{"formula": "RhPd5", "sg": "Cmmm", "xc": "r2SCAN", "interband part of Im ε(ω) at a photon energy of 0.5 eV": 107, "interband part of Im ε(ω) at a photon energy of 0.75 eV": 77, "interband part of Im ε(ω) at a photon energy of 1 eV": 49, "interband part of Im ε(ω) at a photon energy of 1.25 eV": 37, "interband part of Im ε(ω) at a photon energy of 1.5 eV": 30, "interband part of Im ε(ω) at a photon energy of 2 eV": 21}
{"formula": "titanium copper nitride Ti3CuN", "sg": "Cmcm", "xc": "r2SCAN", "interband part of Im ε(ω) at a photon energy of 3 eV": 12, "interband part of Im ε(ω) at a photon energy of 5 eV": 7.1}
{"formula": "scandium iron phosphide ScFe2P2", "sg": "I4/mmm", "xc": "r2SCAN", "interband part of Im ε(ω) at a photon energy of 0.5 eV": 33, "interband part of Im ε(ω) at a photon energy of 0.75 eV": 38, "interband part of Im ε(ω) at a photon energy of 1 eV": 25, "interband part of Im ε(ω) at a photon energy of 1.25 eV": 19, "interband part of Im ε(ω) at a photon energy of 1.5 eV": 19, "interband part of Im ε(ω) at a photon energy of 2 eV": 15}
{"formula": "Sc2Ir", "sg": "Pnma", "xc": "r2SCAN", "interband part of Im ε(ω) at a photon energy of 0.5 eV": 51, "interband part of Im ε(ω) at a photon energy of 0.75 eV": 35, "interband part of Im ε(ω) at a photon energy of 1 eV": 27, "interband part of Im ε(ω) at a photon energy of 1.25 eV": 21, "interband part of Im ε(ω) at a photon energy of 1.5 eV": 24, "interband part of Im ε(ω) at a photon energy of 2 eV": 17}
{"formula": "intermetallic VRhIr", "sg": "Cmcm", "xc": "r2SCAN", "interband part of Im ε(ω) at a photon energy of 3 eV": 29, "interband part of Im ε(ω) at a photon energy of 5 eV": 7.7}
{"formula": "Ca2ZnGe3", "sg": "Pmm2", "xc": "r2SCAN", "interband part of Im ε(ω) at a photon energy of 3 eV": 13, "interband part of Im ε(ω) at a photon energy of 5 eV": 7.1}
{"formula": "intermetallic MoRu6Ga5", "sg": "Immm", "xc": "r2SCAN", "interband part of Im ε(ω) at a photon energy of 3 eV": 22, "interband part of Im ε(ω) at a photon energy of 5 eV": 8.7}
{"formula": "intermetallic NbMnRuAl", "sg": "F-43m", "xc": "r2SCAN", "interband part of Im ε(ω) at a photon energy of 3 eV": 24, "interband part of Im ε(ω) at a photon energy of 5 eV": 12}
{"formula": "zirconium aluminum nitride Zr2AlN", "sg": "R-3m", "xc": "r2SCAN", "interband part of Im ε(ω) at a photon energy of 3 eV": 15, "interband part of Im ε(ω) at a photon energy of 5 eV": 6.6}
{"formula": "intermetallic Sc5Ru4Rh", "sg": "P4/mmm", "xc": "r2SCAN", "interband part of Im ε(ω) at a photon energy of 0.5 eV": 42, "interband part of Im ε(ω) at a photon energy of 0.75 eV": 16, "interband part of Im ε(ω) at a photon energy of 1 eV": 8.2, "interband part of Im ε(ω) at a photon energy of 1.25 eV": 6.2, "interband part of Im ε(ω) at a photon energy of 1.5 eV": 5.3, "interband part of Im ε(ω) at a photon energy of 2 eV": 8.7}
{"formula": "GaHfS", "sg": "P4/nmm", "xc": "r2SCAN", "interband part of Im ε(ω) at a photon energy of 0.5 eV": 20, "interband part of Im ε(ω) at a photon energy of 0.75 eV": 13, "interband part of Im ε(ω) at a photon energy of 1 eV": 7.3, "interband part of Im ε(ω) at a photon energy of 1.25 eV": 7.0, "interband part of Im ε(ω) at a photon energy of 1.5 eV": 13, "interband part of Im ε(ω) at a photon energy of 2 eV": 10}
{"formula": "La2Mg2In3", "sg": "Cmcm", "xc": "r2SCAN", "interband part of Im ε(ω) at a photon energy of 3 eV": 9.7, "interband part of Im ε(ω) at a photon energy of 5 eV": 6.6}
{"formula": "Sr3Ge2N2", "sg": "P21/m", "xc": "r2SCAN", "interband part of Im ε(ω) at a photon energy of 0.5 eV": 2.7, "interband part of Im ε(ω) at a photon energy of 0.75 eV": 0.58, "interband part of Im ε(ω) at a photon energy of 1 eV": 0.24, "interband part of Im ε(ω) at a photon energy of 1.25 eV": 1.2, "interband part of Im ε(ω) at a photon energy of 1.5 eV": 1.7, "interband part of Im ε(ω) at a photon energy of 2 eV": 2.7}
{"formula": "lanthanum gallium germanide La5Ga2Ge5", "sg": "C2/m", "xc": "r2SCAN", "interband part of Im ε(ω) at a photon energy of 3 eV": 14, "interband part of Im ε(ω) at a photon energy of 5 eV": 8.7}
{"formula": "Zr4InC2P", "sg": "P-6m2", "xc": "r2SCAN", "interband part of Im ε(ω) at a photon energy of 0.5 eV": 14, "interband part of Im ε(ω) at a photon energy of 0.75 eV": 25, "interband part of Im ε(ω) at a photon energy of 1 eV": 13, "interband part of Im ε(ω) at a photon energy of 1.25 eV": 17, "interband part of Im ε(ω) at a photon energy of 1.5 eV": 21, "interband part of Im ε(ω) at a photon energy of 2 eV": 17}
{"formula": "intermetallic SrRuGa3", "sg": "C2/m", "xc": "r2SCAN", "interband part of Im ε(ω) at a photon energy of 0.5 eV": 8.9, "interband part of Im ε(ω) at a photon energy of 0.75 eV": 12, "interband part of Im ε(ω) at a photon energy of 1 eV": 18, "interband part of Im ε(ω) at a photon energy of 1.25 eV": 18, "interband part of Im ε(ω) at a photon energy of 1.5 eV": 16, "interband part of Im ε(ω) at a photon energy of 2 eV": 21}